Calculated properties

r²SCAN+rVV10 run on Hf–Si–O–N glass (25 at.% Hf, 13.5 at.% Si, 30.8 at.% O and 30.8 at.% N) (remark: a learned potential made the glass) finished: electronic dielectric constant = 5.00, static dielectric constant = 18.5
r²SCAN+rVV10 run on amorphous Hf61Si39 oxide (remark: a learned potential made the glass) finished: electronic dielectric constant = 3.52, static dielectric constant = 13.1
r²SCAN+rVV10 run on InAsSe glass (atomic ratio In:As:Se = 9:34:57) (remark: a learned potential made the glass) finished: electronic dielectric constant = 8.49, static dielectric constant = 15.6
r²SCAN+rVV10 run on amorphous Ge33Te40Se27 (remark: a learned potential made the glass) finished: electronic dielectric constant = 11.7, static dielectric constant = 20.0
r²SCAN+rVV10 run on Al–Si–Y–O glass (28.6 at.% Al, 6.9 at.% Si, 3.1 at.% Y and 61.4 at.% O) (remark: a learned potential made the glass) finished: electronic dielectric constant = 2.80, static dielectric constant = 8.61
r²SCAN+rVV10 run on Si–Mg–O–N glass (30.5 at.% Si, 9.1 at.% Mg, 41.1 at.% O and 19.3 at.% N) (remark: a learned potential made the glass) finished: electronic dielectric constant = 2.90, static dielectric constant = 6.91
r²SCAN+rVV10 run on Al–Lu–O glass (24.8 at.% Al, 15.2 at.% Lu and 60 at.% O) (remark: a learned potential made the glass) finished: electronic dielectric constant = 3.20, static dielectric constant = 12.5
r²SCAN+rVV10 run on Si–Y–La–O glass (18.2 at.% Si, 10.5 at.% Y, 7.6 at.% La and 63.6 at.% O) (remark: a learned potential made the glass) finished: electronic dielectric constant = 3.15, static dielectric constant = 12.1
r²SCAN+rVV10 run on Si–Al–O–N glass (26.4 at.% Si, 9.3 at.% Al, 59.1 at.% O and 5.1 at.% N) (remark: a learned potential made the glass) finished: electronic dielectric constant = 2.35, static dielectric constant = 4.87
r²SCAN+rVV10 run on Zn–In–O glass (32.6 at.% Zn, 14 at.% In and 53.5 at.% O) (remark: a learned potential made the glass) finished: electronic dielectric constant = 4.51, static dielectric constant = 14.4
r²SCAN+rVV10 run on In–Si–Sn–O glass (28.6 at.% In, 7.2 at.% Si, 2.3 at.% Sn and 61.9 at.% O) (remark: a learned potential made the glass) finished: electronic dielectric constant = 4.02, static dielectric constant = 14.1
r²SCAN+rVV10 run on GeSbSe glass (atomic ratio Ge:Sb:Se = 31:7:62) (remark: a learned potential made the glass) finished: electronic dielectric constant = 7.52, static dielectric constant = 12.2
r²SCAN+rVV10 run on amorphous C65B28H7 at 3.063 g/cm³ (remark: a learned potential made the glass; the glass is under strong stress) finished: electronic dielectric constant = 12.0, static dielectric constant = 15.5